Computed values

| crystal | symmetry | theory | average Bader charge of La [e] | average Bader charge of Ni [e] | average Bader charge of Ag [e] | average Bader charge of Sn [e] |
|---|---|---|---|---|---|---|
| Ag1 La2 Ni3 Sn4 | #115 | r2SCAN meta-GGA | 1.53 | -0.59 | -0.54 | -0.19 |